DFT results

## PbS(100)/Pb₂OClF(010) interface
r2SCAN+rVV10 results
work of separation per unit area: 0.32 J/m2
shortest nearest-neighbour distance across the interface: 2.96 Å
interface dipole barrier: -0.28 eV

## La₃GaOS₅(100) (Pnma, #62), S termination above Ga, from the bulk band edges
HSE06 hybrid DFT results
surface electron affinity (EA): 4.5 eV

## 1:2 ordered perovskite Ba₃CaNb₂O₉
r2SCAN meta-GGA results
remark: has imaginary modes
softest phonon mode frequency (negative if unstable): -56 cm^-1
highest phonon frequency ω_max: 827 cm^-1
ωLO,max at Γ: 820 cm^-1

## Ag2MoO4 (Fd-3m)
Boltzmann equation in r2SCAN results
mean relative phonon linewidth at room temperature (r2SCAN): 15.5 %

## TiFeCoGa (F-43m)
r2SCAN meta-GGA results
compression modulus: 214 GPa

## CaAg₄P₂ (Cmmm, #65), (001)-plane biaxial strain: +1.6%, cell clamped out of plane
HSE06 hybrid DFT results
min. optical phonon freq. at Γ (imag. as negative): 61.33 cm^-1

## Tl₃U₂NpTe₆ (C2/m, #12)
r2SCAN+rVV10 results
convex hull distance ΔE_hull: 0.0 meV atom⁻¹
cohesive energy Ec: 4.15 eV per atom
theoretical density: 8.13 g/cm^3
formation energy E_f calculated with spin–orbit coupling (SOC): -0.813 eV per atom

## LaNiIn₄ (Pmma, #51)
r2SCAN meta-GGA results
Fermi-level DOS projected onto La 5d orbitals (per eV per La atom): 1.09
Fermi-level DOS projected onto La 4f orbitals (per eV per La atom): 0.15
Fermi-level DOS projected onto Ni 3d orbitals (per eV per Ni atom): 0.73
Fermi-level DOS projected onto In 5s orbitals (per eV per In atom): 0.13
Fermi-level DOS projected onto In 5p orbitals (per eV per In atom): 0.25